orthorhombic ZnGaON in No. 29, at 300 K by r²SCAN → median free path (heat carriers) 310 nm, median speed (heat carriers) 3.2 km/s, median lifetime (heat carriers) 74 ps
orthorhombic Au5Zn3 in No. 71 by r²SCAN → electrons per atom (filled shells, Au 5d) 9.8, band centre from the Fermi level (filled shells, Au 5d) -4.92 eV, electrons per atom (filled shells, Zn 3d) 10, band centre from the Fermi level (filled shells, Zn 3d) -7.87 eV